Calculated properties

LaPt2 [Cmmm] was studied in DFT-PBE, where its cell volume V (Z = 2) equals 139.5 Å³.

GaLuO3 [Cm] was studied in vdW-DF-cx (remark: doubtful: the cells may differ in a second way, such as a distortion that only some of them made, so their differences needn't come from the stated change), where its volume of the unit cell (Z = 4) equals 231.5 Å³.

B3 beryllium selenide was studied in DFT-r2SCAN, where its cell volume V (Z = 4) equals 138.0 Å³ and its volume per atom equals 17.24 Å³.

Ga₄TiBa [P6/mmm] was studied in PET-OMat-S (machine-learned potential), where its cell volume V equals 133.2 Å³ and its number of atoms in the cell equals 6.

Pt₃YP [I4mm] was studied in DFT-r2SCAN, where its unit cell volume (10 atoms) equals 173.2 Å³ and its volume per atom equals 17.32 Å³.

monoclinic aluminum niobate [C2/m] was studied in DFT-r2SCAN, where its unit cell volume (Z = 4) equals 283.4 Å³.

Within DFT-PBEsol, 8H-silicon carbide [P6₃mc] is found to have a volume of the conventional unit cell of 166.2 Å³ and a number of formula units Z of 8.

Within rev-vdW-DF2, InGaN₂ [P3̄m1] is found to have a volume of the unit cell of 106.5 Å³, a number of formula units Z of 2 and a volume per atom of 13.31 Å³.

Within PET-OMAD-S (machine-learned potential), CuAu-ordered copper aluminum diselenide is found to have a unit-cell volume of 85.09 Å³ and a number of formula units Z of 1.

In2CO [P4/mmm] was studied in MACE-MPA-0 (machine-learned potential), where its cell volume (Z = 1) equals 54.78 Å³ and its volume per atom equals 13.70 Å³.

RhNaRb₂Br₆ [P3̄m1] was studied in DFT-PBEsol, where its unit cell volume equals 325.9 Å³, its number of atoms in the cell equals 10 and its volume per atom equals 32.59 Å³.

Within SevenNet-l3i5 (machine-learned potential), Ce3HfO8 [P4/mmm] is found to have a unit cell volume of 154.5 Å³ and a number of atoms in the cell of 12.

Within DFT-r2SCAN, Ca2Pd2Ga [C2/c] is found to have a cell volume V (Z = 4) of 425.8 Å³.

Within DFT-PBEsol, ZrHfBe₄ [C2/m] is found to have a cell volume (12 atoms) of 156.9 Å³.

AlTi₄C₂S [P6̄m2] was studied in DFT-r2SCAN, where its volume of the conventional unit cell (8 atoms) equals 105.5 Å³.

Within DFT-r2SCAN, SmLaRb₂O₄ [P2/m] is found to have a cell volume (8 atoms) of 151.7 Å³.

Within vdW-DF2, Fe₂(SeO₃)₃ (ferric selenite) [P6₃/m] is found to have a conventional cell volume (28 atoms) of 430.6 Å³.

Within r2SCANh, Mg2MnO3 [P-3m1] is found to have a cell volume (12 atoms) of 116.9 Å³ and a volume per atom of 9.740 Å³.

ZnCuIr₂ [P4mm] was studied in SOGGA, where its cell volume equals 52.71 Å³, its number of formula units Z equals 1 and its volume per atom equals 13.18 Å³.

Within DFT-r2SCAN, ZnTe [F-43m] is found to have a unit cell volume (Z = 4) of 228.6 Å³.

Within DFT (LDA), BaCaSi4 [P-3m1] is found to have a conventional cell volume (6 atoms) of 131.4 Å³ and a volume per atom of 21.90 Å³.

Nb₂Sr₂BaO₈ [R3m] was studied in SevenNet-l3i5+D3(BJ) (machine-learned potential), where its volume of the conventional unit cell (hexagonal axes, Z = 3) equals 646.9 Å³ and its volume per atom equals 16.59 Å³.

GeTe (germanium telluride) [R3m] was studied in vdW-DF-cx, where its unit-cell volume (hexagonal axes, Z = 3) equals 216.1 Å³.

Co3Cu5 [P2/m] was studied in EAM (force field), where its volume of the unit cell (8 atoms) equals 92.41 Å³ and its volume per atom equals 11.55 Å³.

Within DFT-PBEsol, CdCrO₆I [P3̄1m] is found to have a cell volume V of 224.0 Å³ and a number of atoms in the cell of 18.

Within DFT-PBEsol, NiPdCaP₂ [I4̄m2] is found to have a unit cell volume of 151.0 Å³ and a number of formula units Z of 2.

SnAl₂Te [I4̄2d] was studied in r2SCAN+rVV10, where its cell volume (16 atoms) equals 480.2 Å³.

Within DFT-PBE, κ-Co₃AlC [Pm3̄m] is found to have a unit cell volume of 51.25 Å³ and a number of formula units Z of 1.

ZrScCS [P6₃mc] was studied in DFT-r2SCAN, where its conventional cell volume equals 123.1 Å³, its number of atoms in the cell equals 8 and its volume per atom equals 15.39 Å³.

Within DFT-PBE, AlGa₅P₃Sb₃ [P3m1] is found to have a conventional cell volume of 302.9 Å³ and a number of atoms in the cell of 12.

AlLiC [F4̄3m] was studied in DFT-PBEsol, where its unit cell volume equals 117.0 Å³ and its number of atoms in the cell equals 12.

Within DFT-PBEsol, CuAu₂SbSe₄ [I4̄2m] is found to have a volume of the conventional unit cell (16 atoms) of 398.3 Å³.